First-principles data

formula	space group	case	theory	binding energy of an extra oxygen atom to the host lattice [eV]	ΔV_rel(O_i) [Å3]	M_tot(host cell + one O atom) − M_tot(host cell) [μB]
TiGeSi	#43	oxygen interstitial (Oᵢ)	DFT (r2SCAN)	1.63	13.5	0.00
WNiIr	#11	oxygen interstitial (Oᵢ)	DFT (r2SCAN)	-0.37	9.8	0.00